compound; space group; functional; remark; result
tetragonal Al4CuIr3La2; P-4m2; PET-OMat-S (machine-learned potential); -; "unit cell volume 190.9 Å³; number of formula units Z 1"
cubic BeLi2Si; F-43m; DFT-PBEsol; -; volume of the unit cell (16 atoms) 185.0 Å³
tetragonal HfSiTe; P4/nmm; PBE+D3(BJ); -; conventional cell volume (Z = 2) 125.4 Å³
orthorhombic CoMnP; Pnma; DFT-PBE; -; volume of the unit cell (Z = 4) 135.2 Å³
Ba2ZnSe3; Pnma; DFT-r2SCAN; -; "volume of the conventional unit cell (Z = 4) 722.2 Å³; volume per atom 30.09 Å³"
orthorhombic Ga2PtZr; Pnma; DFT-PBEsol; -; "unit cell volume 262.7 Å³; number of atoms in the cell 16; volume per atom 16.42 Å³"
ferroelectric LiNbO3; R3c; WC; -; "cell volume V (hexagonal axes) 318.9 Å³; number of formula units Z 6"
Au2GaBSe4; Ama2; DFT-PBEsol; -; "cell volume V 695.3 Å³; number of atoms in the cell 32; volume per atom 21.73 Å³"
monoclinic CrIn4Br7; C2/m; r2SCAN+U+rVV10; -; "volume of the unit cell 720.0 Å³; number of atoms in the cell 24"
monoclinic CaS2C2N2; P21/c; DFT-r2SCAN; -; "unit cell volume (Z = 2) 277.5 Å³; volume per atom 19.82 Å³"
tetragonal Au4Pd4Cr; I4/mmm; DFT-PBEsol; not the ground state; "cell volume V 278.6 Å³; number of atoms in the cell 18"
scheelite-type TaNdO4; -; DFT-r2SCAN; -; conventional cell volume (24 atoms) 324.5 Å³
hexagonal Hf3GaN2; P63/mmc; r2SCAN+rVV10; -; cell volume V (Z = 2) 167.6 Å³
monoclinic ZnAg2SiS4; C2; PET-MAD-S 1.6+D3(BJ) (machine-learned potential); -; "unit cell volume 326.3 Å³; number of atoms in the cell 16"
Ga4SnSe7; Pc; DFT-r2SCAN; -; "cell volume (Z = 2) 649.4 Å³; volume per atom 27.06 Å³"
monoclinic NS; P21/c; r2SCAN+D3(BJ); -; "unit-cell volume (8 atoms) 133.5 Å³; volume per atom 16.68 Å³"
rhombohedral SnGeSi8; R3m; GFN1-xTB (tight binding); -; "cell volume (hexagonal axes) 690.4 Å³; number of formula units Z 3; volume per atom 23.01 Å³"
YCr(BO3)2; R-3; DFT-PBE; -; volume of the unit cell (hexagonal axes, Z = 3) 312.0 Å³
trigonal Y2O; P-3m1; DFT-r2SCAN; -; volume of the conventional unit cell (3 atoms) 61.79 Å³
tetragonal ScY2H6; I4/mmm; DFT-r2SCAN; -; "conventional cell volume 194.6 Å³; number of formula units Z 2"
Zr2Sn; Pnma; DFT-r2SCAN; -; "unit cell volume (12 atoms) 268.1 Å³; volume per atom 22.34 Å³"
orthorhombic Mg5O4Te; Cmcm; DFT-r2SCAN; -; volume of the unit cell (40 atoms) 592.4 Å³
tetragonal CuAgB2S4; I-4; DFT-HSE06; -; "cell volume 243.2 Å³; number of atoms in the cell 16"
monoclinic Sb4GaP3As2; Cm; DFT-PBEsol; -; "unit-cell volume 446.9 Å³; number of atoms in the cell 20"